Computed values

Compound & Space group & Functional & Result \\
\hline
Ti2MoC2N & Imm2 & HSE & conventional cell volume 117.6 Å³; number of atoms in the cell 12 \\
Mn7Os3 & P21 & r²SCAN & conventional cell volume 290.0 Å³; number of atoms in the cell 20; volume per atom 14.50 Å³ \\
Ba3SnN & Pm-3m & r²SCAN & conventional cell volume (5 atoms) 169.5 Å³ \\
tetragonal Ga$_{5}$IrTi & P4/mmm, No. 123 & GGA-PBEsol & conventional cell volume (Z = 1) 112.0 Å³ \\
cubic C$_{6}$CoCs$_{2}$N$_{6}$Na & Fm$\bar{3}$m, No. 225 & MACE-MPA-0 (machine-learned potential) & conventional cell volume 1334 Å³; number of formula units Z 4 \\
RuCo6 & Cmcm & GGA-PBEsol & conventional cell volume (28 atoms) 319.7 Å³ \\
hexagonal AlIr$_{3}$Zr$_{2}$ & P6$_{3}$/mmc, No. 194 & r²SCAN & conventional cell volume 198.4 Å³; number of formula units Z 2 \\
monoclinic FeNaNdO$_{6}$W & P2$_{1}$, No. 4 & r²SCAN+U & conventional cell volume 242.2 Å³; number of formula units Z 2 \\
monoclinic FeLiS$_{2}$ & C2/m, No. 12 & GGA-PBEsol & conventional cell volume 110.0 Å³; number of atoms in the cell 8; volume per atom 13.75 Å³ \\
tetragonal AsGd$_{2}$Te & I4$_{1}$/amd, No. 141 & r²SCAN & conventional cell volume (16 atoms) 445.6 Å³; volume per atom 27.85 Å³ \\
tetragonal yttrium oxytelluride & I4/mmm, No. 139 & PET-MAD-S 1.6 (machine-learned potential) & conventional cell volume 189.9 Å³; number of formula units Z 2 \\
LuZr3 & P-6m2 & r²SCAN & conventional cell volume 98.28 Å³; number of formula units Z 1 \\